First-principles data

compound & space group & case & functional & remark & result \\
\hline
antiperovskite Sr$_{3}$SnO & - & (100) facet, terminated by Sr$_{2}$O over SrSn & r2SCAN+rVV10 & - & work function 3.0 eV \\
CuHg$_{2}$AlS$_{4}$ & I-4 & - & r2SCAN & signs depend on the cell's orientation & piezoelectric coefficient d$_{14}$ -14.6 pC/N; piezoelectric coefficient d$_{15}$ 1.3 pC/N; piezoelectric coefficient d$_{31}$ -0.4 pC/N; piezoelectric coefficient d$_{36}$ -16.4 pC/N \\
RbAg$_{2}$HfBr$_{8}$ & P-1 & - & r2SCAN+rVV10 & - & plasma frequency ω$_{p}$ 1.18 eV; root-mean-square Fermi velocity 2.98 ×10⁵ m/s; λ × ρ$_{0}$ 106 ×10⁻¹⁶ Ω m²; lowest Drude plasma frequency 0.10 eV; ħω_p (max) 2.02 eV; figure of merit ρλ along the optimal transport axis 36.4 ×10⁻¹⁶ Ω m² \\
Ba2SrAl2O6 & C2/m & - & r2SCAN & - & avg. NN distance at the Al site (3 neighbors) 1.699 angstrom \\